{"compound": "amorphous Ni76P14Ta10", "method": "r²SCAN", "remark": "a learned potential made the glass", "harmonic specific heat at 500 K [J/g·K]": 0.359, "harmonic specific heat at 600 K [J/g·K]": 0.363}
{"compound": "Ti-Pd-Ni-Al compound TiPdNiAl", "space_group": "F-43m", "method": "MACE-MPA-0 (machine-learned potential)", "bulk modulus K [GPa]": 144}
{"compound": "I41/amd Zr9S2(001) on Cmcm NbB(010)", "method": "r2SCAN+rVV10", "W_sep [J m-2]": 4.39, "minimum distance across the interface d_min [Å]": 2.63, "contact potential difference [eV]": -0.430}
{"compound": "1T-PtS2", "method": "r2SCAN+rVV10", "magnetic moment [Bohr magnetons per atom]": 0.00}
{"compound": "stannite Cu2CdGeTe4", "system": "Sb_Ge", "method": "r2SCAN+rVV10 with HSE06 band edges", "charge-state transition level (0/+) referenced to the VBM [eV]": 0.48, "charge-state transition level (0/+) under the CBM [eV]": 0.20}
{"compound": "Tl2ZnGeCl6", "space_group": "R-3", "method": "r2SCAN with spin–orbit coupling", "spin splitting of the valence band [meV]": 0.00, "valence-band spin-splitting coefficient α [eV Å]": 0.00, "spin splitting of the conduction band [meV]": 0.00, "conduction-band spin-splitting constant α [eV Å]": 0.00}
{"compound": "La2ScVS6", "space_group": "P21/c", "method": "r²SCAN", "average La vibrational frequency ω_av [cm⁻¹]": 100, "average Sc vibrational frequency ω_av [cm⁻¹]": 212, "average V vibrational frequency ω_av [cm⁻¹]": 204, "average S vibrational frequency ω_av [cm⁻¹]": 226}
{"compound": "La-Pd-Ga compound La3PdGa3", "space_group": "C2/m", "method": "r²SCAN", "DOS at the Fermi level [per eV per atom]": 0.69}
{"compound": "D019 MoCo3", "system": "calculated at 600 K", "method": "r²SCAN", "remark": "metallic, and in good metals electrons carry most of the heat; the lattice part leaves out scattering by electrons, so may be too high", "κ_L [W m-1 K-1]": 13, "isotopically pure lattice thermal conductivity [W m-1 K-1]": 14, "phonon thermal conductivity for a grain size of 100 nm [W m-1 K-1]": 11, "phonon thermal diffusivity D_ph [mm²/s]": 3.7, "volumetric specific heat at constant volume [MJ/(m³ K)]": 3.51, "anharmonic phonon linewidth as a percentage of phonon frequency (weighted by heat capacity)": 0.70}
{"compound": "Ti3CuC", "space_group": "Cmcm", "method": "r²SCAN", "N_3d(E_F) of Ti in states/(eV·Ti atom)": 0.77, "N_3d(E_F) of Cu in states/(eV·Cu atom)": 0.13, "N_2p(E_F) of C in states/(eV·C atom)": 0.050}
{"compound": "BaSc2Si3O10", "space_group": "P21/m", "method": "r²SCAN", "specific heat at constant volume at 298 K [J/g·K]": 0.570}
{"compound": "Ca-Y-Pd compound CaY4Pd15", "space_group": "P4/mmm", "method": "r²SCAN", "N_3d(E_F) of Ca in states/(eV·Ca atom)": 0.27, "N_4d(E_F) of Y in states/(eV·Y atom)": 0.37, "N_4d(E_F) of Pd in states/(eV·Pd atom)": 0.32}
{"compound": "Mg-Ga-Al compound MgGa8Al2", "space_group": "P-1", "method": "r²SCAN", "imaginary part of the interband dielectric function at 3 eV": 6.7, "imaginary part of the interband dielectric function at 5 eV": 1.2}
{"compound": "SrMgAuGa2", "space_group": "Imm2", "method": "r²SCAN", "ħω_p (intraband, unscreened) [eV]": 5.12, "smallest eigenvalue of the unscreened plasma frequency tensor [eV]": 4.63, "energy of the lowest-lying plasmon [eV]": 11.81, "solar absorptance at zero transmittance [%]": 40, "fraction of daylight transmitted by a 10-nm-thick film [%]": 17, "width of the hyperbolic frequency range [eV]": 0.00}
{"compound": "Cs2Cd2SSe2", "space_group": "C2/m", "system": "+2% biaxial strain in the (100) plane", "method": "GGA-PBEsol", "lowest Γ-point phonon frequency excluding acoustic modes (imaginary reported as negative) [cm⁻¹]": 24.70}
{"compound": "Ca2FeWO6 (calcium iron tungsten oxide)", "space_group": "P-1", "method": "r2SCAN+U", "AFM ordering temperature (T_N) [K]": 20, "molecular-field ordering temperature [K]": 25, "Curie–Weiss temperature [K]": -34, "spin-wave bandwidth [meV]": 3.8, "maximum magnon velocity v_max [km/s]": 2.6, "lowest magnon velocity [km/s]": 2.0}